trigonal Ca$_2$RhC$_2$ (P$\bar{3}$m1, No. 164) by r²SCAN => bulk modulus 78 GPa
tetragonal Ni$_{15}$CuSb$_4$ (P4/mmm, No. 123) by r²SCAN => bulk modulus 189 GPa
trigonal Ca$_2$YO$_3$ (P$\bar{3}$m1, No. 164) by r²SCAN => bulk modulus 131 GPa
tetragonal Mg$_4$Zr$_5$ (I4/mmm, No. 139) by r²SCAN => bulk modulus 66 GPa
CuTlS2 (P-4m2) by MACE-MPA-0 (machine-learned potential) => bulk modulus 52 GPa
orthorhombic BeSeO$_3$·H$_2$O (P2$_1$2$_1$2$_1$, No. 19) by r²SCAN => bulk modulus 28 GPa
trigonal SrLaTe$_2$ (P$\bar{3}$m1, No. 164) by r2SCAN+rVV10 => bulk modulus 47 GPa
hexagonal Al$_3$BC$_3$ (P6$_3$cm, No. 185) by r²SCAN => bulk modulus 159 GPa; vs experimental value: Al3BC3 (phase not stated): bulk modulus = 123 GPa (ceramic)
monoclinic Ni$_3$Bi$_2$S$_2$ (C2/m, No. 12) by r²SCAN => bulk modulus 67 GPa
Cu2GeSe2S (Imm2) by r2SCAN+rVV10 => bulk modulus 75 GPa
monoclinic AgMn$_2$GaTe$_4$ (C2, No. 5) by r2SCAN+rVV10 => bulk modulus 21 GPa
monoclinic Ba$_3$RuPd$_4$Au$_4$ (P2, No. 3) by PET-OMat-S (machine-learned potential) => bulk modulus 79 GPa
tetragonal Rb$_4$Ca$_3$Br$_{10}$ (I4/mmm, No. 139) by r2SCAN+rVV10 => bulk modulus 21 GPa
trigonal RaZn$_3$O$_4$ (P3$_1$21, No. 152) by r2SCAN+rVV10 => bulk modulus 118 GPa
triclinic RbWF$_6$ (P$\bar{1}$, No. 2) by r2SCAN+U => bulk modulus 18 GPa
ramsdellite MnO$_2$ by r2SCAN+U => bulk modulus 148 GPa; vs experimental value: MnO2 (pyrolusite, P42/mnm): bulk modulus = 260 GPa (isothermal)
tetragonal KSr$_2$SbO (P4/mmm, No. 123) by MACE-MPA-0 (machine-learned potential) => bulk modulus 44 GPa
cubic HfMoMn$_4$ (F$\bar{4}$3m, No. 216) by r²SCAN => bulk modulus 110 GPa
Ru3OsP4 (Pm) by r²SCAN => bulk modulus 207 GPa
LaRh2Pd4 (I4/mmm) by PBEsol => bulk modulus 174 GPa
BaRu4Ge4 (I4/m) by r²SCAN => bulk modulus 142 GPa
tetragonal Ga$_2$TeS$_2$ (I4$_1$md, No. 109) by r2SCAN+rVV10 => bulk modulus 33 GPa
tetragonal SrPt$_2$In$_2$ (I4/mmm, No. 139) by PET-OMat-S (machine-learned potential) => bulk modulus 78 GPa
trigonal Nb$_2$C (P$\bar{3}$m1, No. 164) by r²SCAN => bulk modulus 231 GPa